Computed values

Crystal, Space group, System, Method, Absolute Seebeck coefficient S(T = 600 K) at doping level N = 1e+18 cm⁻³ [μV K⁻¹], Absolute Seebeck coefficient S(T = 600 K) at doping level N = 1e+19 cm⁻³ [μV K⁻¹], Absolute Seebeck coefficient S(T = 600 K) at doping level N = 1e+20 cm⁻³ [μV K⁻¹], Absolute Seebeck coefficient S(T = 600 K) at doping level N = 1e+21 cm⁻³ [μV K⁻¹]
pseudocubic Si₃P₄, P-43m, holes, HSE06 + SOC, 726, 528, 332, 150
InS, R3m, holes, r²SCAN + SOC, 555, 358, 173, 50
K₂TiO₃, Cmcm, conduction-band electrons, HSE06 + SOC, -692, -494, -300, -129
YAgSeS, P2₁, conduction-band electrons, r²SCAN + SOC, -501, -308, -150, -99